First-principles data

DFT-r2SCAN run on monoclinic Au2InAlS2Se2 in #5 finished: formation energy per atom = -0.55 eV atom⁻¹
WC run on cubic Rb2NaZnF6 in #225 finished: calculated band gap = 0.00 eV
DFT-r2SCAN run on IrSi3P2 in P1 (remark: signs depend on the cell's orientation) finished: r33^el = 1.56 pm/V, r53^el = 0.69 pm/V, r12^el = 0.55 pm/V, r31^el = 0.71 pm/V, r61^el = 0.54 pm/V, r11^el = -0.48 pm/V
r²SCAN+rVV10 shifted to the HSE06 gap run on triclinic C12H16Cl2CuN4O8 in #2 finished: optical absorption edge at 1 μm⁻¹ (direct transitions only) = 5.22 eV, calculated energy difference ΔE (absorption onset minus band gap) = 1.17 eV, optical absorption edge at 10 μm⁻¹ (direct transitions only) = 6.13 eV, 589 nm absorption coefficient due to k-conserving transitions = 0.00 per μm, ideal solar cell efficiency for a 0.5 μm thick absorber with direct absorption only = 0.0 %
HSE06+SOC run on monoclinic BaAg2SiSe2S2 in #5 finished: intrinsic carrier density at 900 K = 9.9e+14 cm^-3
DFT (LDA) run on Zn3CuS4 in P-43m finished: electronic density of states near the Fermi level (within about 0.2 eV) = 0.579 states/eV per atom
DFT-r2SCAN run on tetragonal SrCu9Si2 in #141 finished: bare conduction-electron plasma energy Ep = 4.01 eV, lowest of the three principal unscreened plasma energies = 3.86 eV, lowest plasmon energy = 13.73 eV, −ε′/ε″ (633 nm) = 0.80, solar absorptivity of the opaque material = 31 %, visible light transmittance of a 10 nm film = 37 %
DFT-HSE06 run on cubic Fe2In2O7 in #227 finished: calculated spin-resolved band gap (one channel) = 2.21 eV